DFT results

[r²SCAN+U] tetragonal Mg7NiO8 [P4/mmm]: net magnetization = 0.00 μB per atom
[r2SCAN] monoclinic PaTcIn [C2/m]: dNN(Pa–Tc) = 2.34 Å, dNN(Tc–In) = 2.77 Å
[HSE06 + spin-orbit coupling] HfGa2 [I41/amd], electrons: Seebeck coefficient at 300 K and a carrier concentration of 1e+21 cm⁻³ = 3 uV/K
[SevenNet-l3i5 (machine-learned potential)] monoclinic Ca3VO4 [P2/c]: lowest optical phonon frequency at Γ (imaginary shown as negative) = 155.2 1/cm
[r²SCAN+U] orthorhombic BiCr2TiO8 [Cmmm]: site-resolved magnetic moment (Cr) = 2.16 μB, site-resolved magnetic moment (Ti) = 0.08 μB
[r²SCAN+U and HSE06] spinel ZnMn2O4: high-frequency dielectric constant = 4.52, vibrational part of the static dielectric constant = 6.16, refractive index = 2.13, n_max − n_min = 0.254, sub-bandgap reflectance = 0.130, αe = 9.77 Å³ per formula unit; vs experiment: refractive index = 2.1 (at 589 nm, least principal value)
[r2SCAN] monoclinic ScAg3Au [Cm]: plasma energy ħω_p = 4.32 eV, r.m.s. Fermi speed = 6.14 ×10⁵ m/s, bulk resistivity × electron mean free path = 17.2 ×10⁻¹⁶ Ω m², minimum plasma frequency = 4.29 eV, ħω_p (max) = 4.35 eV, electrical resistivity times electron mean free path (ρ·λ) for transport along the best axis = 16.2 ×10⁻¹⁶ Ω m²
[r²SCAN+rVV10] monolayer GeSe on Pd(111) (remark: the sheet didn't stay whole): work per unit area to rigidly separate the interface = 2.33 J m⁻², WF of the contact = 5.32 eV, vacuum-level shift ΔE_vac upon sheet adsorption = -1.02 eV
[r2SCAN] hexagonal Ta5Ge3B [P63/mcm] (remark: metallic, and in good metals electrons carry most of the heat): Pugh ratio (K/G) = 1.77, longitudinal wave speed cL = 5.26 km/s, speed of sound (transverse waves) = 2.98 km/s, mean sound speed = 3.32 km/s, Debye temperature (ΘD) = 399 K, lower limit of lattice thermal conductivity = 1.0 W/m·K
[PBEsol] monoclinic HgCdSn2Se4 [C2/m]: density of states within about 0.2 eV of the Fermi energy = 0.290 states/eV per atom
[r²SCAN+rVV10 with HSE06 band edges] CuAu (101) bonded to bixbyite-type Y2O3 (110): electron Schottky barrier = 2.69 eV
[r2SCAN] tetragonal KMgH2F [P4/mmm]: formation energy relative to the convex hull = 19 meV per atom, energy of cohesion = 3.04 eV/atom, mass density = 2.21 g/cm³
[r2SCAN] RhIr2B2 [P21/m]: plasma energy ħω_p = 4.59 eV, r.m.s. Fermi speed = 4.19 ×10⁵ m/s, bulk resistivity × electron mean free path = 10.7 ×10⁻¹⁶ Ω m², minimum plasma frequency = 4.20 eV, ħω_p (max) = 5.11 eV, electrical resistivity times electron mean free path (ρ·λ) for transport along the best axis = 9.41 ×10⁻¹⁶ Ω m²
[r²SCAN+rVV10 with HSE06 band edges] As2Se3 (010) with a CuTe (001) overlayer (remark: this method failed a lab check: a barrier's change between two metals on one substrate): electron Schottky barrier = 1.21 eV, hole Schottky barrier = 0.758 eV
[r2SCAN] monoclinic Au8Ge2Bi [C2/m]: 5d orbital population per Au atom (occupied states) = 9.7, DOS-weighted average of E − EF over occupied Au 5d states = -4.56 eV, 4s orbital population per Ge atom (occupied states) = 1.7, DOS-weighted average of E − EF over occupied Ge 4s states = -8.65 eV, 4p orbital population per Ge atom (occupied states) = 2.8, DOS-weighted average of E − EF over occupied Ge 4p states = -4.09 eV
[r²SCAN+rVV10] orthorhombic Cs5ScO4 [Pmmn]: me* = 0.65 m0
[r2SCAN] monoclinic TiV3Ga2 [C2/m]: 3d orbital population per Ti atom (occupied states) = 2.9, DOS-weighted average of E − EF over occupied Ti 3d states = -1.52 eV, 3d orbital population per V atom (occupied states) = 3.9, DOS-weighted average of E − EF over occupied V 3d states = -1.50 eV, 4s orbital population per Ga atom (occupied states) = 1.1, DOS-weighted average of E − EF over occupied Ga 4s states = -7.01 eV
[r2SCAN] monoclinic NaMgHgF5 [C2/c]: volume = 14.5 Å³ per atom
[PET-MAD-S 1.6 (machine-learned potential)] cubic TaNb3B4 [Pm-3m], -0.8% uniaxial strain along [110]: volume = 12.3 Å³ per atom
[r2SCAN] hexagonal YScCTe [P63mc]: DOS at EF with SOC = 0.15 per eV per atom
[r²SCAN+rVV10] orthorhombic CsTb2Ag3Se5 [Cmcm]: me* (DOS) = 0.23 m0, effective conduction band density of states (300 K) = 2.8e+18 cm⁻³, energy distance from the lowest conduction band to the next = 0.39 eV, valence-band hole effective mass = 0.53 m0, effective hole mass for density of states calculations = 0.69 m0, NV (300 K) = 1.4e+19 cm⁻³
[HSE06] monoclinic TlY(SO4)2 [C2/m]: calculated Eg = 6.77 eV
[r²SCAN+rVV10] LiIn2PuBr6 [R-3]: formation energy relative to the convex hull = 36 meV per atom, energy of cohesion = 3.33 eV/atom, mass density = 5.02 g/cm³, DFT+SOC formation energy = -1.366 eV/atom
[r²SCAN shifted to the HSE06 gap] orthorhombic Sr2CaO3 [Fddd]: absorption threshold for vertical transitions at α = 1 μm⁻¹ = 5.03 eV, calculated optical absorption onset relative to Eg = 0.13 eV, absorption threshold for vertical transitions at α = 10 μm⁻¹ = 5.34 eV, α_dir(589 nm) = 0.00 per μm, theoretical maximum power conversion efficiency of a 0.5 μm thick solar cell from direct absorption = 0.0 %